compound, symmetry, functional, result
O1-NiO2, P-3m1, HSE06+D3, unit cell volume 30.29 Å³; number of formula units Z 1
Pb4CdS5, I4, PET-OMAD-S (machine-learned potential), unit cell volume 491.4 Å³; number of formula units Z 2
In2AlGa3P4Sb2, Cm, HSE06, unit cell volume (24 atoms) 598.3 Å³; volume per atom 24.93 Å³
BaSr2AlO, P4/mmm, PBEsol+D3, unit cell volume 139.1 Å³; number of formula units Z 1
Hf7O8N4, P1, PBE, unit cell volume 232.8 Å³; number of atoms in the cell 19; volume per atom 12.25 Å³
Al2Se3, R-3, PET-OMAD-S+D3(BJ) (machine-learned potential), unit cell volume (hexagonal axes) 593.5 Å³; number of formula units Z 6
MgSi12C12, P3m1, HSE06, unit cell volume (Z = 1) 261.8 Å³
WRh, P4/mmm, PBEsol, unit cell volume 28.89 Å³; number of formula units Z 1; volume per atom 14.44 Å³
Na4RuP4H2, P4/mnc, r2SCAN, unit cell volume 365.6 Å³; number of atoms in the cell 22; volume per atom 16.62 Å³
GdMn4Al8, I4/mmm, PBE+U, unit cell volume 396.2 Å³; number of atoms in the cell 26
C10H7Br5O2, Cc, r2SCAN+rVV10, unit cell volume 1328 Å³; number of atoms in the cell 96
LiCrGe2O6, C2/c, r2SCAN+U, unit cell volume (40 atoms) 446.0 Å³; volume per atom 11.15 Å³